DFT results

PBEsol run on EuLiOSe in P4/nmm finished: theoretical valence-to-conduction band gap ignoring the 4f bands, within the Hubbard-I approximation = 2.5 eV